Simulation summary

vdW-DF-C09 gives Na2LiLu3S6 (C2/m) a volume of the unit cell of 492.0 Å³ and a number of formula units Z of 2.

DFT (PBEsol) predicts that CsKAu2 (P4/mmm, tetragonal) has a volume of the unit cell of 132.1 Å³, a number of atoms in the cell of 4 and a volume per atom of 33.03 Å³.

PET-OMAD-S (machine-learned potential) gives SnHgS2 (P-4m2, tetragonal) a volume of the unit cell of 116.2 Å³ and a number of formula units Z of 1.

rigid-ion Morse (force field) gives MgCo3O4 (Cm, monoclinic) a volume of the unit cell (Z = 2) of 192.0 Å³.

DFT (r2SCAN) gives CuTiO3 (P21/c) a volume of the unit cell (20 atoms) of 216.0 Å³.

DFT (LDA) gives PbAt2 (Cmc21) a volume of the unit cell of 498.5 Å³ and a number of atoms in the cell of 12.

optB86b-vdW gives Rb3TaO8 (I-42m) a volume of the unit cell of 398.3 Å³ and a number of formula units Z of 2.

DFT (r2SCAN) gives TiAg2Ga (P4/mmm, tetragonal) a volume of the unit cell of 67.75 Å³ and a number of atoms in the cell of 4.